r2SCAN run on ZrAgB (Cmcm) finished: cell volume V (Z = 4) = 173.4 Å³
r2SCAN run on AgCsF3 (Pm-3m) finished: unit cell volume = 86.30 Å³, number of formula units Z = 1, volume per atom = 17.26 Å³
HSE06 run on VGeO4 (I-4) finished: unit cell volume (Z = 2) = 220.8 Å³, volume per atom = 18.40 Å³
r2SCAN run on AuFe2La5 (I4/mcm) finished: unit-cell volume = 898.6 Å³, number of atoms in the cell = 32, volume per atom = 28.08 Å³
PBEsol run on Al3Ba2Ge (P-6m2) finished: unit-cell volume = 173.8 Å³, number of atoms in the cell = 6
EAM (force field) run on AgAu5 (P4/mmm) finished: volume of the conventional unit cell = 101.6 Å³, number of formula units Z = 1
r2SCAN run on Sc2Se (P63/mmc) finished: cell volume V = 137.3 Å³, number of formula units Z = 2
r²SCAN+rVV10 run on AgTl3Se2 (P2_1/c) finished: unit cell volume (24 atoms) = 657.8 Å³
PET-OMat-S (machine-learned potential) run on RuMo3 (P21/m) finished: unit cell volume = 123.6 Å³, number of atoms in the cell = 8, volume per atom = 15.46 Å³
PBEsol run on BaNa2NBr (P4/mmm) finished: unit cell volume (Z = 1) = 123.4 Å³
r2SCAN run on Fe2Sr2OS2Br2 (I4/mmm) finished: unit cell volume (Z = 2) = 369.2 Å³, volume per atom = 20.51 Å³
PBE run on rock-salt zirconium monocarbide (Fm-3m) finished: volume of the unit cell = 104.4 Å³, number of formula units Z = 4